{"compound": "Mg2NF", "space_group": "I41/amd", "method": "Boltzmann equation in r2SCAN", "isotropic average of the lattice thermal conductivity at 300 K at the r2SCAN level [W/mK]": 14.51}
{"compound": "Ni2Na2O4I", "space_group": "C2/m", "method": "r2SCAN", "formation enthalpy [eV atom⁻¹]": -1.26}
{"compound": "BaHAt", "space_group": "P-6m2", "method": "HSE06", "theoretical minimum direct band gap [eV]": 4.40}
{"compound": "In2Cd", "space_group": "Fm-3m", "method": "r2SCAN", "K0 [GPa]": 41}
{"compound": "Zn3KCs2As3", "space_group": "P-62m", "method": "Slack's formula on r2SCAN+rVV10's elastic constants", "phonon thermal conductivity at T = 300 K (Slack model) [W/mK]": 3.5}
{"compound": "PbBrF (lead fluorobromide)", "space_group": "Pnma", "method": "r2SCAN+rVV10", "ρ [g/cm3]": 7.41, "decomposition energy ΔEd (compound minus competing phases) [meV/atom]": 22, "crystal binding energy relative to isolated atoms [eV atom⁻¹]": 3.68}
{"compound": "Eu2AsI", "space_group": "R-3m", "method": "r2SCAN", "ρ [g/cm3]": 6.30, "decomposition energy ΔEd (compound minus competing phases) [meV/atom]": -50, "crystal binding energy relative to isolated atoms [eV atom⁻¹]": 3.79, "N(EF) [per eV per atom]": 0.29}
{"compound": "NiBa3O4", "space_group": "Immm", "method": "r2SCAN+U+rVV10", "magnetization M [Bohr magnetons per atom]": 0.00}
{"compound": "VWCS", "space_group": "R3m", "method": "RPBE", "cell volume per atom [A^3/atom]": 12.6}
{"compound": "PbPdK", "space_group": "P21/m", "method": "r2SCAN", "bulk resistivity at room temperature [μΩ cm]": 63.8}
{"compound": "NaBiF4", "space_group": "R-3m", "method": "PBE", "formation enthalpy [eV atom⁻¹]": -2.51}
{"compound": "BaB2O6H4", "space_group": "C2/m", "method": "HSE06, on the structure from r2SCAN", "high-frequency dielectric constant (HSE06)": 2.41}
{"compound": "Pt2GeSi", "space_group": "P4/mmm", "system": "in the Ru2GeSi lattice", "method": "PBEsol", "remark": "without LO-TO splitting", "highest-frequency Γ mode without LO–TO splitting [cm-1]": 372}
{"compound": "Ga2Zn", "space_group": "Fm-3m", "method": "LDA", "cell volume per atom [A^3/atom]": 17.5}
{"compound": "TlKF4", "space_group": "P3121", "method": "HSE06", "theoretical minimum direct band gap [eV]": 4.54, "ρ [g/cm3]": 5.43, "lab value": "TlKF4 (P31): density = 5.65 g/cm³ (measured density)"}
{"compound": "Sn2Ba3S", "space_group": "Cmmm", "method": "r2SCAN", "theoretical band-gap energy [eV]": 0.00}